Calculated properties

orthorhombic AlNi<sub>5</sub> (Cmmm), -1.5% strain applied along the [001] axis
functional: EAM (force field)
lowest optical phonon at the zone centre (negative if imaginary): 189.8 cm⁻¹

trigonal AlGa<sub>4</sub>Sb<sub>6</sub>Sc (P3m1)
functional: PET-OMAD-S (machine-learned potential)
lowest optical phonon at the zone centre (negative if imaginary): 12.80 cm⁻¹

rhombohedral Ag<sub>3</sub>FSe (R3), using the Ag<sub>3</sub>SF cell parameters
functional: DFT (PBEsol)
lowest optical phonon at the zone centre (negative if imaginary): 61.17 cm⁻¹

cubic CaCsH<sub>6</sub>Ir (F-43m)
functional: DFT (PBEsol)
lowest optical phonon at the zone centre (negative if imaginary): 39.67 cm⁻¹
mean electronic relative permittivity: 3.916
long-wavelength refractive index (mean over directions): 1.979
birefringence (extraordinary less ordinary index): 0.000

Cu2PSe4 (I-42m)
functional: SevenNet-l3i5 (machine-learned potential)
lowest optical phonon at the zone centre (negative if imaginary): 42.05 cm⁻¹

CaRuRhAs2 (I-4m2)
functional: optB88-vdW
lowest optical phonon at the zone centre (negative if imaginary): 118.4 cm⁻¹

beta-HfMo2O8 (C2/c), +3% uniaxial strain along [100], other dimensions held
functional: PET-OMat-S (machine-learned potential)
lowest optical phonon at the zone centre (negative if imaginary): 62.18 cm⁻¹

rhombohedral Pb<sub>3</sub>S<sub>2</sub>Se<sub>2</sub>Zn (R3m)
functional: DFT (PBEsol)
lowest optical phonon at the zone centre (negative if imaginary): 24.44 cm⁻¹

rhombohedral ordered Ga<sub>0.5</sub>In<sub>0.5</sub>Bi (R3m)
functional: DFT (r2SCAN)
lowest optical phonon at the zone centre (negative if imaginary): 26.95 cm⁻¹

rhombohedral C<sub>2</sub>GaO<sub>6</sub>Rb (R-3), using the RbAlC<sub>2</sub>O<sub>6</sub> cell parameters
functional: r2SCAN+D3(BJ)
lowest optical phonon at the zone centre (negative if imaginary): 92.52 cm⁻¹
mean electronic relative permittivity: 2.669
long-wavelength refractive index (mean over directions): 1.634
birefringence (extraordinary less ordinary index): -0.189

monoclinic AgBiIn<sub>2</sub>NiSb (C2), at 4 GPa
functional: DFT (PBEsol)
lowest optical phonon at the zone centre (negative if imaginary): 39.42 cm⁻¹

rhombohedral As<sub>2</sub>In<sub>7</sub>Sb<sub>5</sub> (R3m), -1.5% strain applied along the [11-20] axis
functional: DFT (PBEsol)
lowest optical phonon at the zone centre (negative if imaginary): 19.80 cm⁻¹